According to r2SCAN, Rb₃La₂InO₆ (C2/m, No. 12) has a mean Bader basin volume V_Bader of Rb of 24.0 Å3, a mean Bader basin volume V_Bader of La of 19.1 Å3, a mean Bader basin volume V_Bader of In of 13.2 Å3 and a mean Bader basin volume V_Bader of O of 16.1 Å3.